DFT results

Ag3 Ca3 P2 Sb1 (P-62m) by HSE06 → calculated electronic band gap 0.10 eV
Ag2 In2 Se1 Te3 (C2) by OFR2 → calculated electronic band gap 0.27 eV